BaMnO2At [Cmcm] by r²SCAN+U+rVV10 -> V_zz at the At nucleus 26.3 ×10²¹ V/m², At quadrupolar asymmetry parameter η_Q 0.24